{"formula": "TaPt", "sg": "#51", "case": "uniaxially strained by -1% along [001]", "xc": "r²SCAN", "lowest q = 0 optical phonon frequency ν_opt (minus sign if imaginary) [cm-1]": 56.76}
{"formula": "MnRh4CuGa2", "sg": "#123", "xc": "r²SCAN", "d ln M/d ln V": 0.54, "bulk modulus of elasticity [GPa]": 206}
{"formula": "MnB2 (manganese diboride)", "sg": "#59", "measured": "MnB2 (hexagonal, P6/mmm): formation enthalpy = -94.1 kJ/mol, or -0.325 eV/atom (298.15 K)", "xc": "r²SCAN", "heat of formation [eV atom⁻¹]": -0.25}
{"formula": "K3Sb (potassium antimonide)", "sg": "#194", "xc": "r2SCAN+rVV10", "electron band mass [mₑ]": 0.18}
{"formula": "La2Rh2Ga", "sg": "Cmce", "xc": "GGA-PBEsol", "heat of formation [eV atom⁻¹]": -0.76}
{"formula": "amorphous Ge50Pb36Al14 oxide", "xc": "r2SCAN+rVV10", "remark": "a learned potential made the glass", "Cahill minimum lattice thermal conductivity at 300 K [W/(m·K)]": 0.56, "high-temperature limit of the Cahill-Pohl minimum thermal conductivity [W/(m·K)]": 0.59, "longitudinal sound velocity vl [km/s]": 3.22, "transverse acoustic velocity [km/s]": 1.73}
{"formula": "Cu4AgAu7", "sg": "#2", "xc": "r²SCAN", "principal EFG component Vzz at the Ag site [×10²¹ V/m²]": 2.86, "asymmetry parameter of the electric field gradient at Ag": 0.41}
{"formula": "Sc6SnSi2", "sg": "Immm", "xc": "r²SCAN", "nearest-neighbour Si–Si distance [angstrom]": 2.37, "Sc–Si nearest-neighbor distance [angstrom]": 2.67, "Sc–Sn nearest-neighbor distance [angstrom]": 3.00}
{"formula": "ZnInAlTe3Se", "sg": "#1", "xc": "r2SCAN+rVV10", "hole mass along an axis tilted 9° from [1−10] [mₑ]": 0.23, "hole effective mass at 18° from the c* axis [mₑ]": 0.73, "hole mass along an axis tilted 15° from [110] [mₑ]": 3.1}
{"formula": "Ba4Ti3O10", "sg": "#42", "case": "V(Ti), 8c site (0, 0.14, 0.49), most favorable growth conditions for this defect", "xc": "r2SCAN with HSE06 band edges", "remark": "further charges may be stable", "E_f(q = +2, EF = E_VBM) [eV]": 2.57, "E_f(q = +1, EF = E_VBM) [eV]": 3.59, "E_f(q = 0, EF = E_VBM) [eV]": 4.43, "E_f(q = -1, EF = E_VBM) [eV]": 6.18, "E_f(q = -2, EF = E_VBM) [eV]": 7.08, "E_f(q = -3, EF = E_VBM) [eV]": 8.19}
{"formula": "Zr7Pd3", "sg": "P63mc", "xc": "r²SCAN", "principal EFG component Vzz at the Pd site [×10²¹ V/m²]": 16.6, "asymmetry parameter of the electric field gradient at Pd": 0.30, "magnitude of the Pd quadrupole coupling constant [MHz]": 264, "highest ν_NQR(Pd) [MHz]": 77.9}
{"formula": "CsKNi(CN)4", "sg": "#15", "xc": "r2SCAN shifted to the HSE06 gap", "threshold energy for direct absorption of 1 per micrometer [eV]": 5.20, "calculated absorption threshold measured from the band-gap energy [eV]": 0.02, "threshold energy for direct absorption of 10 per micrometer [eV]": 5.20, "direct contribution to the absorption coefficient at 589 nm [per μm]": 0.00, "ideal solar cell efficiency for a 0.5 μm thick absorber with direct absorption only [%]": 0.0}
{"formula": "Ba3Cu2Si4", "sg": "#12", "xc": "HISS+SOC", "calculated energy gap [eV]": 0.00}
{"formula": "TlMnF4", "sg": "#15", "xc": "r2SCAN+U", "bulk modulus B0 [GPa]": 38}
{"formula": "Ba2SrWO6", "sg": "#14", "xc": "r²SCAN", "band gap pressure coefficient [meV/GPa]": 4.5, "calculated ∂Eg/∂(ln V) [eV]": -0.51, "calculated V(∂Eg^dir/∂V) [eV]": -1.84, "bulk modulus of elasticity [GPa]": 113}
{"formula": "CaZrIrO6", "sg": "#163", "xc": "r²SCAN", "m* of holes parallel to the (001) plane [mₑ]": 4.7, "effective mass of holes in the c direction [mₑ]": 7.3}